Simulation summary

MgNb2O6 (P21/c, no. 14) | AM05 (remark: doubtful: it includes the strain energy of another functional's geometry) | energy difference ΔE with respect to the Pbcn phase 69.48 meV/atom